Computed values

PBEsol+DMFT gives Rh$_5$Pt (space group P4/mmm, No. 123) a γ of 23.568 mJ/(mol K²).
PBEsol+DMFT gives Ti$_3$Ru$_2$PtFe$_3$Al$_3$ (space group Imm2, No. 44) a γ of 28.27 mJ/(mol K²).
PBEsol+DMFT gives the (11-20) TiAuAl surface (space group P-6m2, No. 187) (4.3 Å thick film) a γ of 13.137 mJ/(mol K²).
PBEsol+DMFT gives CrIrS (space group Cmcm, No. 63) a γ of 5.367 mJ/(mol K²).